Computed values

- Y5Ga2Si2 in Cmce: r2SCAN EFG tensor eigenvalue Vzz for Ga 7.66 ×10²¹ V/m², Ga quadrupolar asymmetry parameter ηQ 0.10, magnitude of e²qQ/h at the Ga site 31.7 MHz, Ga NQR frequency ν_NQR (highest line) 15.9 MHz, EFG tensor eigenvalue Vzz for Si 2.76 ×10²¹ V/m², Si quadrupolar asymmetry parameter ηQ 0.19
- Cr2AsTe6 in P-31m: r2SCAN+rVV10 EFG tensor eigenvalue Vzz for Cr 0.92 ×10²¹ V/m², Cr quadrupolar asymmetry parameter ηQ 0.00, magnitude of e²qQ/h at the Cr site 3.35 MHz, Cr NQR frequency ν_NQR (highest line) 1.68 MHz, EFG tensor eigenvalue Vzz for As 0.75 ×10²¹ V/m², As quadrupolar asymmetry parameter ηQ 0.00
- Sr3CaSb2 in Immm: r2SCAN+rVV10 EFG tensor eigenvalue Vzz for Ca 0.75 ×10²¹ V/m², Ca quadrupolar asymmetry parameter ηQ 0.64, magnitude of e²qQ/h at the Ca site 0.741 MHz, Ca NQR frequency ν_NQR (highest line) 0.152 MHz, EFG tensor eigenvalue Vzz for Sb 3.53 ×10²¹ V/m², Sb quadrupolar asymmetry parameter ηQ 0.53
- GdSi3N5 in P212121: r2SCAN EFG tensor eigenvalue Vzz for Gd -19.3 ×10²¹ V/m², Gd quadrupolar asymmetry parameter ηQ 0.96, magnitude of e²qQ/h at the Gd site 594 MHz, Gd NQR frequency ν_NQR (highest line) 339 MHz
- Pt7InP2 in I4/mmm: r2SCAN EFG tensor eigenvalue Vzz for In 2.43 ×10²¹ V/m², In quadrupolar asymmetry parameter ηQ 0.00, magnitude of e²qQ/h at the In site 45.4 MHz, In NQR frequency ν_NQR (highest line) 7.57 MHz, EFG tensor eigenvalue Vzz for P 0.37 ×10²¹ V/m², P quadrupolar asymmetry parameter ηQ 0.00
- NbV3Ga2C2 in P3m1: r2SCAN EFG tensor eigenvalue Vzz for Nb 5.81 ×10²¹ V/m², Nb quadrupolar asymmetry parameter ηQ 0.00, magnitude of e²qQ/h at the Nb site 44.9 MHz, Nb NQR frequency ν_NQR (highest line) 7.49 MHz
- NaTl2NpCl6 in C2/m: r2SCAN+U EFG tensor eigenvalue Vzz for Na 0.136 ×10²¹ V/m², Na quadrupolar asymmetry parameter ηQ 0.31, magnitude of e²qQ/h at the Na site 0.341 MHz, Na NQR frequency ν_NQR (highest line) 0.173 MHz, EFG tensor eigenvalue Vzz for Tl -3.89 ×10²¹ V/m², Tl quadrupolar asymmetry parameter ηQ 0.39
- AlB2-type LuB2 in P6/mmm: r2SCAN EFG tensor eigenvalue Vzz for Lu 3.04 ×10²¹ V/m², Lu quadrupolar asymmetry parameter ηQ 0.00, magnitude of e²qQ/h at the Lu site 256 MHz, Lu NQR frequency ν_NQR (highest line) 54.9 MHz, EFG tensor eigenvalue Vzz for B 0.35 ×10²¹ V/m², B quadrupolar asymmetry parameter ηQ 0.00